LDA gives C14H12CoN2O10 (space group P-1) (4 GPa) a magnetic moment per atom of 0.0 Bohr magnetons per atom.